Calculations on Mn₃Ni₂Be₂₀Al₅ (R3m) with DFT-r2SCAN yield a net magnetic moment μ of 0.00 μB/atom.